First-principles data

crystal & space group & theory & result \\
\hline
La6ThIn & Fm-3m & r2SCAN+rVV10 & unit cell volume 1049 Å³; number of atoms in the cell 32 \\
monoclinic Ga$_5$AlSbAs$_5$ & Pm & PET-OMat-S (machine-learned potential) & volume of the conventional unit cell 298.1 Å³; number of formula units Z 1 \\
monoclinic KFePtO$_4$ & P2/c & r2SCAN+U & conventional cell volume 205.4 Å³; number of formula units Z 2 \\
rhombohedral Li$_4$ZnSb$_2$ & R3m & r2SCAN+rVV10 & volume of the conventional unit cell (hexagonal axes, Z = 3) 397.1 Å³ \\
Sr4CaS5 & I4/mmm & DFT-PBEsol & volume of the conventional unit cell (20 atoms) 516.1 Å³ \\
triclinic KW$_3$Se$_9$ & P1 & r2SCAN+rVV10 & conventional cell volume (Z = 1) 316.7 Å³; volume per atom 24.36 Å³ \\
InGa3P3Sb & P3m1 & DFT-r2SCAN & cell volume V (8 atoms) 189.4 Å³ \\
monoclinic Y$_5$Ge$_4$ & C2/m & DFT-HSE06 & volume of the unit cell 427.8 Å³; number of formula units Z 2 \\
WMo & Cmm2 & DFT-PBEsol & volume of the conventional unit cell 248.7 Å³; number of formula units Z 8 \\
orthorhombic Mg$_2$Co$_3$O$_5$ & Imm2 & DFT-PBEsol & unit-cell volume (Z = 2) 222.6 Å³; volume per atom 11.13 Å³ \\
tetragonal SrWO$_4$ & - & optB86b-vdW & unit-cell volume (Z = 4) 351.8 Å³; volume per atom 14.66 Å³ \\
monoclinic SrCaAu$_2$Ga$_2$ & C2/m & SevenNet-0 (machine-learned potential) & cell volume 287.0 Å³; number of formula units Z 2 \\
K2Pd & P6/mmm & LAK & volume of the unit cell 93.70 Å³; number of atoms in the cell 3; volume per atom 31.23 Å³ \\
trigonal In$_5$YN$_6$ & P31m & GFN1-xTB (tight binding) & cell volume V 171.7 Å³; number of formula units Z 1 \\
tetragonal LiCoAs & P4/nmm & DFT-PBE & unit cell volume (6 atoms) 85.80 Å³ \\
hexagonal Pb$_5$HgS$_4$Se$_2$ & P$\bar{6}$m2 & SCAN+rVV10 & unit-cell volume 381.9 Å³; number of atoms in the cell 12 \\